Simulation summary

Rh3Zn (C2/m) by DFT (r2SCAN) -> electrons per atom (filled shells, Rh 4d) 8.3, band centre from the Fermi level (filled shells, Rh 4d) -2.79 eV, electrons per atom (filled shells, Zn 3d) 10, band centre from the Fermi level (filled shells, Zn 3d) -7.14 eV
FePd₂Pt (P3m1), spins parallel by DFT (r2SCAN) -> net moment 0.97 μB per atom
CsKSbF6 (P3m1) by DFT (r2SCAN) -> lowest optical phonon at the zone centre (negative if imaginary) 47.72 cm⁻¹
AsCu₂O₇V (Cm) by r2SCAN+U -> energy of formation -1.50 eV per atom